With B3LYP, we obtain for full-Heusler GaVCo2 a unit cell volume (16 atoms) of 195.5 Å³. Calculations on tetragonal Ba2GeTe2F2 [P-4m2] with HSE yield a volume of the conventional unit cell of 206.1 Å³ and a number of formula units Z of 1. With r²SCAN, we obtain for CaNi3Al2 [P6/mmm] a unit-cell volume (Z = 1) of 89.32 Å³. With DFT-LDA, we obtain for tetragonal Rh3Hf2Sc [P4/mmm] a cell volume of 97.29 Å³, a number of formula units Z of 1 and a volume per atom of 16.22 Å³. Calculations on trigonal TiMgCl6 [P3] with HSE yield a volume of the conventional unit cell (Z = 3) of 600.9 Å³. Calculations on rhombohedral CrF3 (chromium(III) fluoride) [R-3c] with CHGNet 0.3.0 (machine-learned potential) yield a volume of the unit cell (hexagonal axes) of 302.0 Å³ and a number of formula units Z of 6. Calculations on hexagonal CoSb6Te2 [P-62m] with GGA-PBEsol yield a unit-cell volume of 230.5 Å³ and a number of atoms in the cell of 9. Calculations on monoclinic VNbO4 [P21/c] with r2SCAN+U yield a volume of the conventional unit cell (24 atoms) of 259.9 Å³. Calculations on C26H22MnN12 [P-1] with r2SCAN+rVV10 yield a unit cell volume (Z = 1) of 617.3 Å³. Calculations on Ti4GaAl3 [Cmmm] with r²SCAN yield a cell volume V of 254.2 Å³ and a number of formula units Z of 2. Calculations on orthorhombic PtGeSe [Pca21] with r2SCAN+rVV10 yield a conventional cell volume of 220.4 Å³ and a number of formula units Z of 4. With r²SCAN, we obtain for alpha-sodium hexafluoroarsenate a unit cell volume (hexagonal axes, 24 atoms) of 325.9 Å³ and a volume per atom of 13.58 Å³. With r2SCANh, we obtain for hexagonal InRhLa [P-62m] a unit cell volume of 208.3 Å³, a number of atoms in the cell of 9 and a volume per atom of 23.15 Å³. With r²SCAN, we obtain for Al3PAs2 [Imm2] a unit-cell volume (12 atoms) of 264.4 Å³ and a volume per atom of 22.03 Å³. With PBE+D3(BJ), we obtain for W3PtS2Se6 [P3m1] a unit-cell volume (Z = 1) of 232.2 Å³ and a volume per atom of 19.35 Å³. Calculations on triclinic AlCu5Pt4 [P-1] with r²SCAN yield a cell volume V (10 atoms) of 132.4 Å³.